First-principles data

With r2SCAN meta-GGA, we obtain for tetragonal RuLaGeF (P4/nmm) a shear modulus of elasticity of 52 GPa and a Young's modulus of 134 GPa.
Calculations on tetragonal PdCs2I2Br4 (I4/mmm) with r²SCAN+rVV10 yield a shear modulus of elasticity of 8.2 GPa, a Young's modulus of 21.5 GPa, a Poisson's coefficient ν of 0.31, a theoretical density of 4.99 g/cm³, a B of 18.3 GPa and an AU of 4.2.